Hf4AlGe7 [I-4m2] by DFT (r2SCAN) => energy above hull 0.0 meV/atom, cohesive energy 5.19 eV/atom, states at Fermi level 0.20 per eV per atom, unenhanced Sommerfeld coefficient 5.6 mJ/(mol K²), density 9.79 g/cm³, formation energy with spin-orbit coupling -0.503 eV/atom
Li₂RhSi₂ [R3̄m] by DFT (r2SCAN) => energy above hull 18 meV/atom, cohesive energy 4.13 eV/atom, states at Fermi level 0.23 per eV per atom, unenhanced Sommerfeld coefficient 2.70 mJ/(mol K²), density 4.63 g/cm³
La6NiIr2 [P21/c] by DFT (r2SCAN) => energy above hull 39 meV/atom, cohesive energy 5.21 eV/atom, states at Fermi level 1.02 per eV per atom, unenhanced Sommerfeld coefficient 21.69 mJ/(mol K²), density 7.77 g/cm³, formation energy with spin-orbit coupling -0.480 eV/atom
Ga₂MgNiPt₄ [P4/mmm] by DFT (r2SCAN) => energy above hull 17 meV/atom, cohesive energy 5.00 eV/atom, states at Fermi level 0.21 per eV per atom, unenhanced Sommerfeld coefficient 4.00 mJ/(mol K²), density 14.62 g/cm³, formation energy with spin-orbit coupling -0.625 eV/atom
Ba₂NiSn₆ [P3̄m1] by DFT (r2SCAN) => energy above hull 40 meV/atom, cohesive energy 3.61 eV/atom, states at Fermi level 0.38 per eV per atom, unenhanced Sommerfeld coefficient 8.01 mJ/(mol K²), density 6.60 g/cm³, formation energy with spin-orbit coupling -0.471 eV/atom
Cu₂GaPt₅Y₂ [P4/mbm] by DFT (r2SCAN) => energy above hull 32 meV/atom, cohesive energy 5.60 eV/atom, states at Fermi level 0.25 per eV per atom, unenhanced Sommerfeld coefficient 5.9 mJ/(mol K²), density 13.53 g/cm³, formation energy with spin-orbit coupling -0.846 eV/atom
PdAu2Sn2 [C2/c] by DFT (r2SCAN) => energy above hull 89 meV/atom, cohesive energy 3.67 eV/atom, states at Fermi level 0.31 per eV per atom, unenhanced Sommerfeld coefficient 3.70 mJ/(mol K²), density 12.29 g/cm³, formation energy with spin-orbit coupling -0.169 eV/atom
AgBiCa [P6₃/mmc] by r²SCAN+rVV10 => energy above hull 44 meV/atom, cohesive energy 3.25 eV/atom, states at Fermi level 0.04 per eV per atom, unenhanced Sommerfeld coefficient 0.27 mJ/(mol K²), density 7.40 g/cm³, formation energy with spin-orbit coupling -0.584 eV/atom
Y2RhIr4B4 [Fmmm] by DFT (r2SCAN) => energy above hull 20 meV/atom, cohesive energy 6.90 eV/atom, states at Fermi level 0.30 per eV per atom, unenhanced Sommerfeld coefficient 7.8 mJ/(mol K²), density 12.04 g/cm³, formation energy with spin-orbit coupling -0.803 eV/atom
AuCu₆Ge₂ [P6̄2m] by DFT (r2SCAN) => energy above hull 97 meV/atom, cohesive energy 3.76 eV/atom, states at Fermi level 0.26 per eV per atom, unenhanced Sommerfeld coefficient 5.58 mJ/(mol K²), density 9.99 g/cm³, formation energy with spin-orbit coupling 0.074 eV/atom
Cl₃Na [Pm3̄n] by DFT (r2SCAN) => energy above hull 325 meV/atom, cohesive energy 2.02 eV/atom, states at Fermi level 0.36 per eV per atom, unenhanced Sommerfeld coefficient 3.36 mJ/(mol K²), density 2.64 g/cm³
CuGe₂Ni₉ [P4/mmm] by DFT (r2SCAN) => energy above hull 36 meV/atom, cohesive energy 4.59 eV/atom, states at Fermi level 0.79 per eV per atom, unenhanced Sommerfeld coefficient 22.3 mJ/(mol K²), density 9.32 g/cm³